First-principles data

## orthorhombic CsAuTe (Cmcm)
GGA-PBE results
net magnetic moment: 0.00 μB per formula unit

## hexagonal Ti3CrC4 (P63/mmc)
r2SCAN meta-GGA results
net moment per formula unit: 0.00 μB

## monoclinic IrPtCo6Ni2 (Pm)
GAM results
remark: another spin order may be lower
magnetic moment: 13.40 μB/formula unit

## tetragonal TbNi2CuSi6 (P4/nmm)
r2SCAN meta-GGA results
remark: 4f moments left out
total spin moment: 0.00 μB/formula unit

## triclinic Cs2SnTe3 (P-1)
r2SCAN meta-GGA results
total magnetic moment per formula unit: 0.00 μB

## orthorhombic LiSr2AlO4 (Cmc21)
r2SCAN meta-GGA results
total magnetic moment per formula unit: 0.00 μB

## Ni4Ag (Immm)
GGA-PBEsol results
remark: doubtful: it relaxed to a cell whose proportions differ from the given one's by over 8%; another spin order may be lower
net magnetic moment: 2.25 μB per formula unit

## rhombohedral HfTe (R-3m)
r²SCAN+rVV10 results
net moment per formula unit: 0.00 μB

## trigonal BaCe2Se3 (P-3m1)
r²SCAN+rVV10 results
net moment: 0.00 μB/formula unit

## tetragonal BiV4O8(AsO4)3 (P-4)
r²SCAN+rVV10 results
magnetic moment: 0.00 μB per formula unit

## monoclinic Li2W3O10 (C2)
GGA-PBE results
magnetic moment: 0.00 μB/formula unit

## rhombohedral Mo3Re (R-3m)
r2SCAN meta-GGA results
total magnetic moment: 0.00 μB/formula unit

## NiAl2HfO6 (R3)
r²SCAN+U results
magnetic moment: 0.00 μB per formula unit

## monoclinic Cs2VOF5 (Cm)
r2SCAN meta-GGA results
total spin moment: 0.00 μB/formula unit

## tetragonal cuprous selenide (P43212)
HSE06 hybrid DFT results
magnetic moment per formula unit: 0.00 μB

## tetragonal Nd2BiN (P4/nmm)
r²SCAN+rVV10 results
remark: 4f moments left out
total magnetic moment per formula unit: 0.00 μB